With HSE06, we obtain for monoclinic IrMo8O32Sc7 (C2/m, No. 12) a volume of the unit cell (96 atoms) of 1087 Å³.
With r2SCAN, we obtain for Cr3Rh5 (Amm2) (remark: doubtful) a unit cell volume of 219.2 Å³ and a number of atoms in the cell of 16.